Simulation summary

quartz (SiO2) (space group No. 154), O–C complex (O_i–C_Si); HSE; metastable transition level ε(−1/0) measured from the VBM 4.95 eV; metastable transition level ε(−1/0) measured down from the CBM 2.83 eV